First-principles data

According to mBEEF, Rh5 Sn1 (space group #65) has a cell volume V of 172.6 Å³ and a number of formula units Z of 2. According to r2SCAN+rVV10, Ga1 In1 S1 Se1 (space group #156) has a cell volume V of 101.4 Å³ and a number of formula units Z of 1. At the OFR2 level, Ba2 O6 Sc1 Sr1 (space group #225) shows a cell volume V of 663.4 Å³ and a number of atoms in the cell of 40. At the SevenNet-0+D3(BJ) (machine-learned potential) level, Cd4 O8 Si1 Sn1 (space group #216) shows a cell volume V of 731.5 Å³ and a number of formula units Z of 4. At the HSEsol level, Hf1 O6 V2 (space group #60) shows a cell volume V (Z = 4) of 355.7 Å³ and a volume per atom of 9.880 Å³. According to r²SCAN, Co1 Mn1 (space group #65) has a cell volume V (Z = 6) of 142.2 Å³ and a volume per atom of 11.85 Å³. At the optB88-vdW level, Cs2 F3 H3 Pt1 (space group #42) shows a cell volume V of 684.3 Å³ and a number of formula units Z of 4. At the r²SCAN level, Mg4Ga3B6 (space group Pmmm) shows a cell volume V (Z = 4) of 668.2 Å³ and a volume per atom of 12.85 Å³. At the rVV10 level, Cd1 O6 Sn5 (space group #6) shows a cell volume V of 220.5 Å³ and a number of formula units Z of 1. At the r2SCAN+U level, Cl6 Pb1 Rb2 (space group #225) shows a cell volume V (Z = 4) of 1090 Å³. At the HSE level, Ti2ZnN (space group P63/mmc) shows a cell volume V of 103.9 Å³, a number of formula units Z of 2 and a volume per atom of 12.99 Å³. At the SevenNet-l3i5 (machine-learned potential) level, Cd2 Pb1 S1 Se2 (space group #119) shows a cell volume V of 383.6 Å³ and a number of formula units Z of 2. At the optB86b-vdW level, I2 Lu3 Pt1 Te1 (space group #160) shows a cell volume V (hexagonal axes, 21 atoms) of 614.7 Å³. According to r2SCAN+rVV10, Bi1 In3 (space group #221) has a cell volume V of 110.8 Å³, a number of formula units Z of 1 and a volume per atom of 27.69 Å³. According to r²SCAN, Hg1 Pb1 Pd3 Se2 (space group #166) has a cell volume V (hexagonal axes, 21 atoms) of 444.4 Å³. At the rSCAN level, 4H-Si shows a cell volume V (8 atoms) of 160.4 Å³.